DFT results

Calculations on Li2Co5GeB2 (No. 127) (double counting: fixed, bands: r2scan, kelvin: 600) with r2SCAN+DMFT at 600 K with a fixed double counting yield a magnetic ions' share of the states at the poorer edge of the gap by DMFT, taken as 0 if there is no gap or a wide band sets it of 0.00 %. Calculations on Cr3S4 (No. 141) (u: 6.5, double counting: fixed, bands: pbesol, kelvin: 600) with PBEsol+DMFT at 600 K with U = 6.5 eV and a fixed double counting yield a magnetic ions' share of the states at the poorer edge of the gap by DMFT, taken as 0 if there is no gap or a wide band sets it of 0.00 %. Calculations on V4Fe3Si (No. 42) (double counting: fixed, bands: pbesol, kelvin: 600) with PBEsol+DMFT at 600 K with a fixed double counting yield a magnetic ions' share of the states at the poorer edge of the gap by DMFT, taken as 0 if there is no gap or a wide band sets it of 0.00 %. With PBEsol+DMFT at 600 K with a fixed double counting, we obtain for V2Fe2C (No. 129) (double counting: fixed, bands: pbesol, kelvin: 600) a magnetic ions' share of the states at the poorer edge of the gap by DMFT, taken as 0 if there is no gap or a wide band sets it of 0.00 %. With PBEsol+DMFT at 600 K, we obtain for MnNbN (P4/nmm) a magnetic ions' share of the states at the poorer edge of the gap by DMFT, taken as 0 if there is no gap or a wide band sets it of 0.00 %.